Simulation summary

Task: estimate the PBEsol, quasi-harmonic to first order, at constant pressure result for MgZn3Te4 (P-4m2, no. 115).
Answer: heat capacity at constant pressure at 300 K by PBEsol 192.0 J/(mol K)

Task: estimate the PBEsol, quasi-harmonic to first order, at constant pressure, with the electrons' part, if any result for TiTcRuSb (P4/nmm, no. 129).
Answer: heat capacity at constant pressure at 300 K by PBEsol 94.0 J/(mol K)

Q: What does PBEsol, quasi-harmonic to first order, at constant pressure, with the electrons' part, if any give for LiW2O6 (Immm, no. 71)?
A: The heat capacity at constant pressure at 300 K by PBEsol is 175.5 J/(mol K).

Task: estimate the PBEsol, quasi-harmonic to first order, at constant pressure, with the electrons' part, if any result for LaRuGeSi2 (I4mm, no. 107).
Answer: heat capacity at constant pressure at 300 K by PBEsol 117.0 J/(mol K)

Q: What does PBEsol, quasi-harmonic to first order, at constant pressure, with the electrons' part, if any give for DyPtGa (Pnma, no. 62)?
A: The heat capacity at constant pressure at 300 K by PBEsol is 75.0 J/(mol K).

Q: What does PBEsol, quasi-harmonic to first order, at constant pressure give for Hf6Zr2N (P-3m1, no. 164)?
A: The heat capacity at constant pressure at 300 K by PBEsol is 214.2 J/(mol K).

Q: What does PBEsol, quasi-harmonic to first order, at constant pressure give for ThIr (Pnma)?
A: The heat capacity at constant pressure at 300 K by PBEsol is 50.2 J/(mol K).

Task: estimate the PBEsol, quasi-harmonic to first order, at constant pressure, with the electrons' part, if any result for Lu2Ni3B6 (Cmmm, no. 65).
Answer: heat capacity at constant pressure at 300 K by PBEsol 205 J/(mol K)

Task: estimate the PBEsol, quasi-harmonic to first order, at constant pressure, with the electrons' part, if any result for filled skutterudite CaOs4Sb12 (Im-3).
Answer: heat capacity at constant pressure at 300 K by PBEsol 425 J/(mol K)

Q: What does PBEsol, quasi-harmonic to first order, at constant pressure give for dolomite-type SrSn(BO3)2?
A: The heat capacity at constant pressure at 300 K by PBEsol is 163 J/(mol K).

Task: estimate the PBEsol, quasi-harmonic to first order, at constant pressure result for tetragonal ZrH2.
Answer: heat capacity at constant pressure at 300 K by PBEsol 30.6 J/(mol K)
Measurements on it find a heat capacity of 31 J/(mol K) (single crystal, 298 K).

Task: estimate the PBEsol, quasi-harmonic to first order, at constant pressure, with the electrons' part, if any result for LaB2C4 (Cmmm, no. 65).
Answer: heat capacity at constant pressure at 300 K by PBEsol 88.9 J/(mol K)

Q: What does PBEsol, quasi-harmonic to first order, at constant pressure give for ErBO3 (R-3c, no. 167)?
A: The heat capacity at constant pressure at 300 K by PBEsol is 83.0 J/(mol K).

Task: estimate the PBEsol, quasi-harmonic to first order, at constant pressure result for MnP-type NiSi (Pnma, no. 62).
Answer: heat capacity at constant pressure at 300 K by PBEsol 44.4 J/(mol K)
Measurements on NiSi (Pnma) find a heat capacity of 10.9 cal/(mol K) (293 K).

Task: estimate the PBEsol, quasi-harmonic to first order, at constant pressure, with the electrons' part, if any result for TmIr3B2 (P6/mmm, no. 191).
Answer: heat capacity at constant pressure at 300 K by PBEsol 133.2 J/(mol K)

Task: estimate the PBEsol, quasi-harmonic to first order, at constant pressure, with the electrons' part, if any result for Ba2Ag3Ge5 (P-4m2, no. 115).
Answer: heat capacity at constant pressure at 300 K by PBEsol 252 J/(mol K)

Task: estimate the PBEsol, quasi-harmonic to first order, at constant pressure, with the electrons' part, if any result for HoBi (Fm-3m).
Answer: heat capacity at constant pressure at 300 K by PBEsol 50.0 J/(mol K)

Task: estimate the PBEsol, quasi-harmonic to first order, at constant pressure result for AcPt (Pnma).
Answer: heat capacity at constant pressure at 300 K by PBEsol 51.0 J/(mol K)

Q: What does PBEsol, quasi-harmonic to first order, at constant pressure, with the electrons' part, if any give for Y2Au (Pnma, no. 62)?
A: The heat capacity at constant pressure at 300 K by PBEsol is 75.9 J/(mol K).

Task: estimate the PBEsol, quasi-harmonic to first order, at constant pressure result for Zn2Al (Cmmm, no. 65).
Answer: heat capacity at constant pressure at 300 K by PBEsol 75.6 J/(mol K)

Task: estimate the PBEsol, quasi-harmonic to first order, at constant pressure result for Ta2CrB2 (P4/mbm, no. 127).
Answer: heat capacity at constant pressure at 300 K by PBEsol 97.0 J/(mol K)

Task: estimate the PBEsol, quasi-harmonic to first order, at constant pressure result for CsCd3ScS5 (R3m, no. 160).
Answer: heat capacity at constant pressure at 300 K by PBEsol 235 J/(mol K)

Task: estimate the PBEsol, quasi-harmonic to first order, at constant pressure, with the electrons' part, if any result for FeAl3 (P42/mnm, no. 136).
Answer: heat capacity at constant pressure at 300 K by PBEsol 86.4 J/(mol K)

Q: What does PBEsol, quasi-harmonic to first order, at constant pressure, with the electrons' part, if any give for YTcB2 (Pnma)?
A: The heat capacity at constant pressure at 300 K by PBEsol is 77.6 J/(mol K).

Q: What does PBEsol, quasi-harmonic to first order, at constant pressure, with the electrons' part, if any give for Y2CuAg2 (I4/mmm, no. 139)?
A: The heat capacity at constant pressure at 300 K by PBEsol is 127.0 J/(mol K).

Q: What does PBEsol, quasi-harmonic to first order, at constant pressure give for Li2TiWO6 (R3, no. 146)?
A: The heat capacity at constant pressure at 300 K by PBEsol is 192 J/(mol K).

Q: What does PBEsol, quasi-harmonic to first order, at constant pressure, with the electrons' part, if any give for Zr5Ti (P-62m)?
A: The heat capacity at constant pressure at 300 K by PBEsol is 149.4 J/(mol K).

Q: What does PBEsol, quasi-harmonic to first order, at constant pressure, with the electrons' part, if any give for LiPd2Ga3 (P-3m1, no. 164)?
A: The heat capacity at constant pressure at 300 K by PBEsol is 146.4 J/(mol K).

Task: estimate the PBEsol, quasi-harmonic to first order, at constant pressure, with the electrons' part, if any result for LiRh2P (Fm-3m, no. 225).
Answer: heat capacity at constant pressure at 300 K by PBEsol 89.2 J/(mol K)

Q: What does PBEsol, quasi-harmonic to first order, at constant pressure give for ErTaO4 (I41/amd)?
A: The heat capacity at constant pressure at 300 K by PBEsol is 117.6 J/(mol K).

Q: What does PBEsol, quasi-harmonic to first order, at constant pressure give for HoZn2 (Imma, no. 74)?
A: The heat capacity at constant pressure at 300 K by PBEsol is 75.3 J/(mol K).

Task: estimate the PBEsol, quasi-harmonic to first order, at constant pressure result for Ca3Mg (Pm-3m).
Answer: heat capacity at constant pressure at 300 K by PBEsol 102.8 J/(mol K)